Simulation summary

Task: estimate the GGA-PBEsol result for Mg₂Ge₂P₃Bi (#5).
Answer: conventional cell volume (16 atoms) 388.1 Å³

Task: estimate the GGA-PBEsol result for Mo₂NiCo (#156).
Answer: conventional cell volume (4 atoms) 52.12 Å³